DFT results

[r2SCAN] RbBS2 (R-3c, rhombohedral): cell volume V (hexagonal axes, Z = 18) = 1986 Å³, volume per atom = 27.58 Å³